DFT results

CoScTe (cobalt scandium telluride) (space group F-43m, #216); r²SCAN+rVV10; volume of the unit cell (12 atoms) 215.8 Å³; volume per atom 17.98 Å³
HgThN (mercury thorium nitride) (space group P2₁/m, #11); DFT (r2SCAN); unit cell volume (Z = 2) 133.5 Å³; volume per atom 22.25 Å³
V2SiO7 (space group Pa-3); DFT (r2SCAN); cell volume V (40 atoms) 540.4 Å³
Ba₆ZrO₈ (barium zirconium oxide) (space group Fm-3m, #225); r²SCANh; cell volume (60 atoms) 1244 Å³
AgCu2Sn (space group F-43m); DFT-PBEsol; unit cell volume 247.1 Å³; number of formula units Z 4; volume per atom 15.44 Å³
Ga₂In₂PAs₃ (space group Pmm2, #25); MACE-MPA-0 (machine-learned potential); unit cell volume 207.4 Å³; number of atoms in the cell 8
ThRu6P4 (space group P-6m2); DFT (r2SCAN); cell volume V 156.8 Å³; number of formula units Z 1
Mg2ZnSb2 (space group P3m1); DFT (r2SCAN); unit cell volume 123.6 Å³; number of atoms in the cell 5
GeBi₂S₂Te₂ (space group Pmm2, #25); DFT (r2SCAN); conventional cell volume (14 atoms) 439.6 Å³; volume per atom 31.40 Å³
RbNaLi₂S₂ (rubidium sodium lithium sulfide) (space group P4mm, #99); DFT (r2SCAN); unit cell volume (6 atoms) 131.2 Å³
Li₂HgSc₂Te₅ (lithium mercury scandium telluride) (space group R3m, #160); r²SCAN+rVV10; cell volume (hexagonal axes) 887.1 Å³; number of atoms in the cell 30
Zr₃I₂Br₄ (space group P3m1, #156); r²SCAN+rVV10; unit cell volume 247.7 Å³; number of atoms in the cell 9